According to DFT-r2SCAN, Cs5Nb12O32 in #10 has a conventional cell volume of 811.4 Å³, a number of formula units Z of 1 and a volume per atom of 16.56 Å³.

At the DFT-PBEsol level, plutonium(III) oxysulfide in #164 shows a cell volume (5 atoms) of 82.28 Å³.

According to PET-OMat-S (machine-learned potential), NiAlAs in F-43m has a conventional cell volume (Z = 4) of 182.7 Å³.

According to DFT-r2SCAN, Ag3Sb in #164 has a volume of the unit cell (Z = 1) of 79.69 Å³ and a volume per atom of 19.92 Å³.

According to DFT-r2SCAN, GdScSi in I4/mmm has a unit cell volume (12 atoms) of 278.4 Å³ and a volume per atom of 23.20 Å³.

According to DFT-PBEsol, PdRhY2 in #123 has a unit cell volume (4 atoms) of 80.25 Å³.

According to DFT-PBEsol, Cu2SnSTeSe in P21 has a conventional cell volume (12 atoms) of 279.1 Å³.

According to PET-OMat-S (machine-learned potential), Ti7V in #187 has a volume of the unit cell of 134.9 Å³ and a number of formula units Z of 1.

According to SevenNet-l3i5 (machine-learned potential), Co2Fe2Ni2Pd in #6 has a unit-cell volume of 167.6 Å³, a number of formula units Z of 2 and a volume per atom of 11.97 Å³.

At the AM05 level, As3In8P4Sb in #156 shows a conventional cell volume of 443.0 Å³ and a number of formula units Z of 1.

At the DFT-r2SCAN level, Pt2Cd7Zn in R-3m shows a volume of the unit cell (hexagonal axes) of 703.2 Å³ and a number of formula units Z of 3.

According to DFT-HSE06, Cu2In3Bi2 in C2/m has a volume of the conventional unit cell of 328.8 Å³ and a number of atoms in the cell of 14.

At the DFT (LDA) level, Bi2CdGe2 in #139 shows a conventional cell volume of 245.7 Å³ and a number of atoms in the cell of 10.

According to MACE-MPA-0 (machine-learned potential), thortveitite (scandium disilicate) has a volume of the conventional unit cell (22 atoms) of 261.1 Å³ and a volume per atom of 11.87 Å³.

At the BEEF-vdW level, Ge4S3Se4Sn3 in #160 (remark: doubtful: it relaxed to a cell whose proportions differ from the given one's by over 8%) shows a volume of the conventional unit cell (hexagonal axes, 42 atoms) of 1096 Å³ and a volume per atom of 26.09 Å³.

According to r2SCAN+rVV10, I4NbOTl in #5 has a volume of the unit cell (Z = 2) of 451.9 Å³.

At the DFT-r2SCAN level, CaZn2 in #74 shows a conventional cell volume of 247.6 Å³ and a number of atoms in the cell of 12.

At the PET-MAD-S 1.6 (machine-learned potential) level, O8PbSrW2 in #82 shows a conventional cell volume (24 atoms) of 355.6 Å³.

According to PET-OMat-S (machine-learned potential), As4Mo2TaW in #38 has a conventional cell volume (16 atoms) of 267.0 Å³.

At the rev-vdW-DF2 level, ordered W0.75Mo0.25S2 in #187 shows a unit cell volume (12 atoms) of 216.0 Å³ and a volume per atom of 18.00 Å³.

At the DFT-PBEsol level, AuMg2GaO4 in I-42m shows a volume of the unit cell (Z = 2) of 203.1 Å³ and a volume per atom of 12.69 Å³.

At the HSE12+SOC level, Zr4Nb4Al3Ga in Amm2 shows a unit-cell volume (24 atoms) of 459.2 Å³.

According to mBEEF, ordered Ga0.5Sc0.5YN2 in #8 has a volume of the unit cell (16 atoms) of 205.8 Å³ and a volume per atom of 12.86 Å³.

According to DFT-PBE, Zr4NiP in P4/mcc has a cell volume of 222.8 Å³, a number of atoms in the cell of 12 and a volume per atom of 18.57 Å³.

At the DFT-r2SCAN level, FeIn8O32V7 in #42 shows a conventional cell volume (Z = 4) of 2592 Å³ and a volume per atom of 13.50 Å³.

According to PET-MAD-S 1.6 (machine-learned potential), indium monoselenide in #58 (remark: doubtful: it relaxed to a cell whose proportions differ from the given one's by over 8%) has a unit-cell volume (Z = 4) of 220.2 Å³ and a volume per atom of 27.52 Å³.

According to rSCAN, hafnium monosilicide in #65 has a unit cell volume (Z = 2) of 70.00 Å³.

According to r2SCAN+rVV10, BaBi2Pd in #63 has a volume of the unit cell (Z = 4) of 488.5 Å³.

At the DFT (LDA) level, GaIn2PSb2 in #44 shows a conventional cell volume (12 atoms) of 345.4 Å³.

At the MS0 level, Fe3Ge2Sn in #191 shows a unit-cell volume of 91.57 Å³, a number of formula units Z of 1 and a volume per atom of 15.26 Å³.

According to Stillinger-Weber (force field), Cd3HgS4 in P3m1 has a volume of the conventional unit cell of 199.3 Å³ and a number of formula units Z of 1.

According to MACE-MPA-0 (machine-learned potential), AsSSn2 in #166 has a cell volume V (hexagonal axes) of 292.8 Å³, a number of atoms in the cell of 12 and a volume per atom of 24.40 Å³.